1. TaNb3Ni2C (Fd-3m): PBE cell volume V (112 atoms) 1611 Å³, volume per atom 14.38 Å³
2. Na2ClBr (P4/mmm): PBEsol+D3(BJ) unit cell volume 91.43 Å³, number of atoms in the cell 4
3. magnesium cadmium zinc sulfide MgCdZnS₃ (P3m1): PBEsol+D3 conventional cell volume 131.5 Å³, number of formula units Z 1, volume per atom 21.91 Å³
4. zirconium niobium molybdenum nitride ZrNbMo₂N₄ (P2/m): PBEsol conventional cell volume 83.96 Å³, number of formula units Z 1, volume per atom 10.50 Å³
5. cubic double perovskite Sr₂MnTeO₆: HSE06 (remark: not the ground state) unit cell volume (40 atoms) 520.7 Å³
6. sodium strontium phosphide NaSrP (F-43m): PET-MAD-S 1.6 (machine-learned potential) unit-cell volume (Z = 4) 348.6 Å³
7. Ac2Hg5 (Ibam): r2SCAN unit cell volume (Z = 4) 805.3 Å³
8. AuBr3 (R-3m): vdW-DF3-opt2 unit cell volume (hexagonal axes) 357.5 Å³, number of formula units Z 3
9. barium bismuth oxide Ba₂BiO (I4/m): PBE unit cell volume (Z = 4) 545.3 Å³, volume per atom 34.08 Å³
10. calcium bismuth oxide Ca₇Bi₃O₂ (Cmmm): r2SCAN+rVV10 unit cell volume 588.7 Å³, number of formula units Z 2, volume per atom 24.53 Å³
11. aluminum indium gallium arsenide AlIn₂Ga₃As₆ (Cm): r2SCAN unit cell volume 591.2 Å³, number of formula units Z 2
12. palladium silicide Pd₃Si₂ (R-3m): r2SCAN volume of the unit cell (hexagonal axes, 15 atoms) 214.6 Å³, volume per atom 14.31 Å³
13. Ag4GaAl8 (Pm): r2SCAN conventional cell volume 220.6 Å³, number of formula units Z 1, volume per atom 16.97 Å³
14. ZnIn₄P₄Te (R3m): r2SCAN cell volume V (hexagonal axes) 787.7 Å³, number of formula units Z 3, volume per atom 26.26 Å³
15. barium lanthanum plutonium oxide BaLaPuO₆ (P-31c): r2SCAN conventional cell volume (Z = 2) 329.4 Å³
16. WMoS₂Te₂ (P2/m): r2SCAN+D3(BJ) unit cell volume 258.0 Å³, number of formula units Z 2, volume per atom 21.50 Å³
17. K₃Au intermetallic (Pnma): r2SCAN+rVV10 conventional cell volume 717.8 Å³, number of atoms in the cell 16, volume per atom 44.86 Å³
18. CH₄N₂Se (Pnma): HSE06+D3 unit cell volume (32 atoms) 390.0 Å³
19. Ti₂Be₃Zn intermetallic (P6₃/mmc): r2SCAN volume of the unit cell 143.5 Å³, number of atoms in the cell 12
20. SrCdZn2Si2 (P-3m1): HSE06 volume of the unit cell 125.0 Å³, number of formula units Z 1
21. AgGaSiSe₄ (I-4): MS1 volume of the conventional unit cell 351.7 Å³, number of formula units Z 2
22. Y10HfN12 (I4mm): r2SCAN cell volume V (Z = 4) 1346 Å³
23. lithium lutetium yttrium selenide Li₂LuYSe₄ (P2/m): PBEsol volume of the conventional unit cell (Z = 1) 174.3 Å³
24. rubidium thallium copper hydride RbTlCu₂H₄ (F-43m): HSE06 cell volume (Z = 4) 464.4 Å³, volume per atom 14.51 Å³